Computed values

InNi2Tb2 [P4/mbm] was studied in r2SCAN, where its plasma frequency ωp equals 3.89 eV, its Fermi-surface rms average of vF equals 4.45 ×10⁵ m/s, its electrical resistivity times electron MFP equals 15.5 ×10⁻¹⁶ Ω m², its ħω_p,min equals 3.58 eV, its ωp,max equals 4.45 eV and its product of resistivity and electron mean free path along the most favourable axis equals 12.8 ×10⁻¹⁶ Ω m².
NiRu3P4 [Pm] was studied in r2SCAN, where its plasma frequency ωp equals 2.97 eV, its Fermi-surface rms average of vF equals 4.06 ×10⁵ m/s, its electrical resistivity times electron MFP equals 24.3 ×10⁻¹⁶ Ω m², its ħω_p,min equals 2.40 eV, its ωp,max equals 3.64 eV and its product of resistivity and electron mean free path along the most favourable axis equals 14.3 ×10⁻¹⁶ Ω m².